PBEsol run on ZrHfC2 in No. 187, lattice fixed to that of ZrWC2 finished: density of states within about 0.2 eV of the Fermi energy = 0.165 states/eV per atom, average vF = 4.921 10⁵ m/s